First-principles data

| Crystal | Symmetry | Case | Theory | Result |
|---|---|---|---|---|
| NaPtO6I | P312 | - | G0W0+BSE | energy of the first bright exciton 3.082 eV |
| CsRbMgFeH$_{6}$ | P3m1 | - | HSE06+BSE | energy of the first bright exciton 2.920 eV |
| K$_{2}$PtH$_{4}$ | I4/mmm | - | HSE06+BSE | energy of the first bright exciton 2.376 eV |
| Cs$_{2}$NaCoC$_{6}$N$_{6}$ | Fm$\bar{3}$m | +2.4% biaxial strain in the (001) plane | HSE06+BSE | energy of the first bright exciton 5.588 eV; n$_{BSE}$(589 nm) 1.617 |
| CsZnCoH6 | P312, no. 149 | - | HSE06+BSE | energy of the first bright exciton 2.767 eV |
| RhC$_{6}$N$_{6}$H$_{3}$ | P$\bar{3}$1m | +2.4% biaxial strain in the (0001) plane | HSE06+BSE | energy of the first bright exciton 6.250 eV; n$_{BSE}$(589 nm) 1.758 |
| O1-NiO2 | P-3m1 | +3% uniaxial strain along [0001], other dimensions held | HSE06+BSE | energy of the first bright exciton 2.784 eV |